Calculated properties

According to r2SCAN meta-GGA, ilmenite CdTiO3 (space group R-3) (at 300 K) has a frequency below which heat is carried (50%) of 56 cm-1 and a frequency below which heat is carried (90%) of 201 cm-1.